Calculated properties

Crystal & Space group & Case & Method & Result \\
\hline
Fe2CrAl & Fm-3m & - & DFT-r2SCAN & reflectance at 450 nm 58 %; reflectance at 550 nm 54 %; reflectance at 633 nm 58 %; reflectance at 650 nm 58 % \\
MoRh2Ir & Amm2 & - & DFT-r2SCAN & unscreened free-carrier plasma energy ħω_p 4.80 eV; minimum unscreened plasma energy over polarizations 4.66 eV; solar absorptance at zero transmittance 33 %; visible transmittance T$_{vis}$ at a film thickness of 10 nm 7 %; hyperbolic window width 0.00 eV; absorptive part ε$_{2}$ of the interband dielectric function averaged from 800 to 2500 nm 53 \\
HgZn$_{5}$S$_{5}$Se & P3m1 & -2.4% uniaxial strain along [0001] & DFT-HSE06 & volume per atom 21.2 Å³ per atom \\
Dy$_{3}$NiAlS$_{7}$ & P6$_{3}$ & - & DFT-r2SCAN & phonon cutoff frequency 500 cm-1; maximum ω$_{LO}$(Γ) 499 cm-1; average phonon frequency 211 cm-1; Debye temperature from the mean phonon frequency 404 K; largest phonon band gap 71 cm-1; ZPVE 39.2 meV atom⁻¹ \\